DFT results

Compound & Symmetry & Functional & Result \\
\hline
Bi3 Fe2 O8 Sn1 & Ama2, No. 40 & PBE+U & cell volume (Z = 4) 936.9 Å³ \\
Ba5SrO2Se4 & C2/m & PBEsol & cell volume 707.2 Å³; number of formula units Z 2 \\
Al3 Ni2 Pd1 & P4/mmm, No. 123 & rev-vdW-DF2 & cell volume (6 atoms) 76.48 Å³ \\
S5 Se3 Sn4 & Pm, No. 6 & PBE+D3(BJ) & cell volume 284.4 Å³; number of atoms in the cell 12; volume per atom 23.70 Å³ \\
B2 ScAg & - & PBE & cell volume 40.64 Å³; number of atoms in the cell 2 \\
N2 O1 Zr2 & I4/mmm, No. 139 & SevenNet-0+D3(BJ) (machine-learned potential) & cell volume 179.9 Å³; number of atoms in the cell 10 \\
Al1 B1 Ga1 In1 P4 & Pm, No. 6 & vdW-DF2 & cell volume 170.1 Å³; number of formula units Z 1 \\
Ni5 S2 Si1 & I4/mmm, No. 139 & r²SCAN & cell volume 216.2 Å³; number of formula units Z 2; volume per atom 13.51 Å³ \\
krypton & Fm-3m, No. 225 & optB86b-vdW & cell volume (4 atoms) 181.9 Å³ \\
S1 Te3 Zn4 & Amm2, No. 38 & Stillinger-Weber (force field) & cell volume 417.3 Å³; number of formula units Z 2 \\
Co1 Ni1 W1 & C2, No. 5 & PBEsol & cell volume 71.46 Å³; number of formula units Z 2 \\
Cd1 Se1 Sn2 Te2 & C2, No. 5 & r²SCAN & cell volume (12 atoms) 350.9 Å³; volume per atom 29.25 Å³ \\
Ag3 Br2 Cl6 Te1 & C2/m, No. 12 & r²SCAN+rVV10 & cell volume 611.5 Å³; number of formula units Z 2; volume per atom 25.48 Å³ \\
L12 AuCu3 & Pm-3m, No. 221 & MS-B86bl & cell volume 51.58 Å³; number of formula units Z 1 \\
Pt1 S3 Te1 Zr1 & P3m1, No. 156 & rVV10 & cell volume (6 atoms) 140.6 Å³ \\
O2 Si1 Sn2 & I-4m2, No. 119 & PBE+D3(BJ) & cell volume (10 atoms) 187.3 Å³ \\
MnFe2Co & P4mm & PET-OMat-S (machine-learned potential) & cell volume 45.53 Å³; number of atoms in the cell 4 \\
Mn8Si & I4/mmm & r²SCAN & cell volume 190.3 Å³; number of formula units Z 2 \\
B1 Cu1 O2 & I-42d, No. 122 & r²SCAN+U & cell volume 128.8 Å³; number of formula units Z 4 \\
Br3 Cs2 I3 Ti1 & R3m, No. 160 & PBEsol & cell volume (hexagonal axes, 27 atoms) 1010 Å³ \\
wurtzite CdO & P63mc & LAK & cell volume (4 atoms) 68.54 Å³ \\
Co3 Pd1 & R-3m, No. 166 & PBEsol & cell volume (hexagonal axes, 12 atoms) 139.5 Å³ \\
K2 Pt1 Te2 & Immm, No. 71 & r²SCAN+rVV10 & cell volume (10 atoms) 317.6 Å³; volume per atom 31.76 Å³ \\
Hf1 O8 Sn2 Zr1 & I-4, No. 82 & SevenNet-0 (machine-learned potential) & cell volume (24 atoms) 282.8 Å³ \\